Calculated properties

| Compound | Space group | System | Theory | Remark | Result |
|---|---|---|---|---|---|
| AgCs<sub>5</sub>P<sub>2</sub> | P6<sub>3</sub>/mmc, no. 194 | - | DFT-r2SCAN | - | atomic volume 41.3 Å3/atom |
| Ba<sub>3</sub>In<sub>2</sub>O<sub>6</sub> | I4/mmm, no. 139 | uniaxial strain ε = -0.75% along [100] | optB88-vdW | - | hole effective mass m<sub>h</sub>* harmonically averaged over directions 1.008 m₀ |
| Cl<sub>6</sub>Rb<sub>2</sub>W | C2/m, no. 12 | - | r2SCAN+U+rVV10 | - | E_above_hull 0.0 meV per atom; ρ<sub>calc</sub> 3.85 g/cm^3 |
| orthorhombic Zr<sub>3</sub>N<sub>4</sub>(100)/tetragonal BaAu<sub>2</sub>O<sub>4</sub>(100) | - | - | r2SCAN+rVV10 | - | work per unit area to separate the interface into two free surfaces 3.28 J/m2; shortest distance across the interface 1.95 Å; interface dipole (ID) 0.32 eV |
| Li<sub>2</sub>Mo<sub>3</sub>Ni<sub>2</sub>O<sub>12</sub> | C2/c, no. 15 | - | r2SCAN+U | - | energy gain of the most stable altermagnetic configuration over the lowest non-altermagnetic one -0.7 meV per magnetic atom |
| IrCu3Al6 | P3m1 | - | DFT-r2SCAN | - | atomic volume 14.9 Å3/atom |
| CoLa<sub>2</sub>NP | P2<sub>1</sub>/m, no. 11 | - | DFT-r2SCAN | - | product of resistivity and electron mean free path along the least favourable axis 110 ×10⁻¹⁶ Ω m² |
| R-3m PdCoO2(01-12) on F-43m ZnS(110), fit 3 | - | - | r2SCAN+rVV10 | this method failed a lab check: work of separation | work per unit area to separate the interface into two free surfaces 0.684 J/m2 |
| trigonal SiO<sub>2</sub>(10-10)/rhombohedral Sr<sub>3</sub>P<sub>2</sub>O<sub>8</sub>(0001) | - | - | r2SCAN+rVV10 | - | shortest distance across the interface 1.72 Å |
| Sc2Zn3Ge3 | Pmmm | - | DFT-r2SCAN | - | modulus of rigidity 39.1 GPa; Young's modulus (Y) 102 GPa; negative ratio of transverse to axial strain 0.31; ρ<sub>calc</sub> 6.28 g/cm^3; modulus of hydrostatic compression 87.5 GPa; universal anisotropy index A^U 0.54 |
| Si3CSn2 | Imm2 | +0.75% biaxial strain in the (100) plane | DFT-HSE06 | - | DOS within ~0.2 eV of E<sub>F</sub> 0.070 states/eV per atom; E<sub>strain</sub> 1.410 meV per atom; mean in-plane normal stress in the tension-positive convention 1.396 GPa |
| Sc3Ir2Si4 | C2/m | - | DFT-r2SCAN | - | σ<sub>abs</sub>/V for a small spherical nanoparticle in water at λ = 400–700 nm 14 μm²/μm³; σ<sub>abs</sub>/V for a small spherical nanoparticle in water at λ = 700–1350 nm 5.7 μm²/μm³ |
| AlIr<sub>5</sub>Sc<sub>4</sub> | P4/mmm, no. 123 | - | DFT-r2SCAN | metallic, and in good metals electrons carry most of the heat | ratio of bulk modulus to shear modulus 2.26; longitudinal sound velocity 5.01 km s⁻¹; shear wave velocity 2.64 km s⁻¹; mean sound speed 2.96 km s⁻¹; Debye characteristic temperature 350 K; κ<sub>min</sub> 0.91 W m-1 K-1 |
| K<sub>4</sub>O<sub>12</sub>Pu<sub>3</sub>Y | P-1, no. 2 | - | r2SCAN+U | - | electric field gradient V<sub>zz</sub> at Y 2.10 ×10²¹ V/m²; Y quadrupolar asymmetry parameter η<sub>Q</sub> 0.88 |
| amorphous TiO2 | - | Ag on Ti's site, mean over sites | DFT-r2SCAN | the same calculation in HSE06 failed its lab check; a learned potential made the glass | (−/0) charge transition level above the VBM 0.83 eV; (2−/−) charge transition level above the VBM 1.23 eV; (3−/2−) charge transition level above the VBM 1.46 eV; (2−/0) charge transition level above the VBM 1.03 eV; (3−/−) charge transition level above the VBM 1.35 eV |
| FeTaV | Imma, no. 74 | - | DFT-r2SCAN | - | modulus of rigidity 90.5 GPa; Young's modulus (Y) 236 GPa; negative ratio of transverse to axial strain 0.30; ρ<sub>calc</sub> 11.3 g/cm^3; modulus of hydrostatic compression 197 GPa; universal anisotropy index A^U 0.17 |
| a-HfO<sub>2</sub>/crystalline Re interface | - | - | r2SCAN with HSE06 band edges | a learned potential made the glass; doubtful | φ<sub>Bp</sub> 3.536 eV |
| ZrPd | Cmcm | (001) surface | r2SCAN+rVV10 | - | surface energy per unit area 2.10 J/m2 |
| Mg<sub>11</sub>PtSr | C2/m, no. 12 | - | DFT-r2SCAN | - | reflectance (λ = 450 nm) 75 %; reflectance (λ = 550 nm) 76 %; reflectance (λ = 633 nm) 77 %; reflectance (λ = 650 nm) 78 % |
| AuKTe<sub>2</sub> | P4/mbm, no. 127 | - | r2SCAN+rVV10 | - | ⟨q<sub>Bader</sub>⟩(K) 0.80 e; ⟨q<sub>Bader</sub>⟩(Au) -0.28 e; ⟨q<sub>Bader</sub>⟩(Te) -0.26 e |
| BiF<sub>5</sub>Mg | C2/c, no. 15 | - | DFT-r2SCAN | - | electric field gradient V<sub>zz</sub> at Bi -20.8 ×10²¹ V/m²; Bi quadrupolar asymmetry parameter η<sub>Q</sub> 0.34; Bi quadrupolar coupling magnitude 212 MHz; position of the highest-frequency peak in the bismuth NQR spectrum 35.0 MHz; electric field gradient V<sub>zz</sub> at Mg 1.22 ×10²¹ V/m²; Mg quadrupolar asymmetry parameter η<sub>Q</sub> 0.95 |
| BiHf<sub>2</sub>SbZn<sub>2</sub> | Imma, no. 74 | - | PET-OMAD-S (machine-learned potential) | - | atomic volume 21.2 Å3/atom |
| rhombohedral BiI3 | R-3 | - | r2SCAN+rVV10 shifted to the HSE06 gap | - | photon energy hν at the 1 per micron onset of direct absorption 3.11 eV; theoretical absorption onset energy minus bandgap 0.03 eV; photon energy hν at the 10 per micron onset of direct absorption 3.20 eV; direct absorption coefficient at 589 nm 0.00 per μm; photovoltaic efficiency limit of a 0.5 μm film from direct optical transitions 3.4 % |
| AsP<sub>3</sub> | Cm, no. 8 | - | r2SCAN+rVV10 | - | ⟨q<sub>Bader</sub>⟩(As) 0.22 e; ⟨q<sub>Bader</sub>⟩(P) -0.07 e |